Computed values

With r2SCAN+rVV10, we obtain for Cu5Si2Te7 in C2 a unit cell volume of 710.4 Å³ and a number of formula units Z of 2.
With r2SCAN+rVV10, we obtain for zinc-blende scandium nitride a unit cell volume (Z = 4) of 115.0 Å³ and a volume per atom of 14.37 Å³.
With PBE+D3(BJ), we obtain for ZnSnN2 in P-6m2 a unit cell volume of 59.51 Å³, a number of formula units Z of 1 and a volume per atom of 14.88 Å³.
Calculations on MnSi4 in Im-3m with DFT-PBEsol yield a unit cell volume of 144.5 Å³, a number of atoms in the cell of 10 and a volume per atom of 14.45 Å³.